According to Boltzmann equation in the hybrid HSE06, ZnAlON in R3m (temperature: 300, grain: 20) has an average lattice thermal conductivity at 300 K from the Boltzmann transport equation (HSE06) of 51.43 W m⁻¹ K⁻¹, a lowest directional lattice thermal conductivity at 300 K from the Boltzmann transport equation with HSE06 of 44.16 W m⁻¹ K⁻¹, a κ$_{L}$ anisotropy (max/min) at 300 K from the HSE06 phonon BTE of 1.25, a mode-averaged relative phonon linewidth ⟨Γ/ω⟩ (HSE06 + BTE, 300 K) of 0.56 %, a relative coherence contribution to the lattice thermal conductivity at 300 K (BTE, HSE06) of 0.40 % and an orientation-averaged phonon thermal conductivity at 300 K for a crystallite size of 20 nm, calculated with the HSE06 hybrid functional of 13.3 W m⁻¹ K⁻¹.
At the Boltzmann equation in the hybrid HSE06 level, PtSiSb in Pbca, No. 61 (temperature: 300) (remark: k-mesh untested) shows an average lattice thermal conductivity at 300 K from the Boltzmann transport equation (HSE06) of 18.43 W m⁻¹ K⁻¹, a lowest directional lattice thermal conductivity at 300 K from the Boltzmann transport equation with HSE06 of 14.32 W m⁻¹ K⁻¹ and a κ$_{L}$ anisotropy (max/min) at 300 K from the HSE06 phonon BTE of 1.63.
According to Boltzmann equation in the hybrid HSE06, Mg$_{3}$VO$_{4}$ in Cmmm, No. 65 (temperature: 300, grain: 20) (remark: without scattering by spins) has an average lattice thermal conductivity at 300 K from the Boltzmann transport equation (HSE06) of 30.11 W m⁻¹ K⁻¹, a lowest directional lattice thermal conductivity at 300 K from the Boltzmann transport equation with HSE06 of 26.79 W m⁻¹ K⁻¹, a κ$_{L}$ anisotropy (max/min) at 300 K from the HSE06 phonon BTE of 1.26 and an orientation-averaged phonon thermal conductivity at 300 K for a crystallite size of 20 nm, calculated with the HSE06 hybrid functional of 10.5 W m⁻¹ K⁻¹.
According to Boltzmann equation in the hybrid HSE06, Sc$_{2}$SiTe in I4$_{1}$/amd, No. 141 (temperature: 300, grain: 20) (remark: without scattering by electrons; metallic, and in good metals electrons carry most of the heat; the lattice part leaves out scattering by electrons, so may be too high) has an average lattice thermal conductivity at 300 K from the Boltzmann transport equation (HSE06) of 10.66 W m⁻¹ K⁻¹, a lowest directional lattice thermal conductivity at 300 K from the Boltzmann transport equation with HSE06 of 6.57 W m⁻¹ K⁻¹, a κ$_{L}$ anisotropy (max/min) at 300 K from the HSE06 phonon BTE of 1.93 and an orientation-averaged phonon thermal conductivity at 300 K for a crystallite size of 20 nm, calculated with the HSE06 hybrid functional of 3.83 W m⁻¹ K⁻¹.
At the Boltzmann equation in the hybrid HSE06 level, Li$_{2}$CuVSe$_{2}$S$_{2}$ in Cmm2, No. 35 (temperature: 300) shows an average lattice thermal conductivity at 300 K from the Boltzmann transport equation (HSE06) of 4.49 W m⁻¹ K⁻¹, a lowest directional lattice thermal conductivity at 300 K from the Boltzmann transport equation with HSE06 of 2.49 W m⁻¹ K⁻¹, a κ$_{L}$ anisotropy (max/min) at 300 K from the HSE06 phonon BTE of 3.27, a mode-averaged relative phonon linewidth ⟨Γ/ω⟩ (HSE06 + BTE, 300 K) of 2.58 % and a relative coherence contribution to the lattice thermal conductivity at 300 K (BTE, HSE06) of 1.48 %.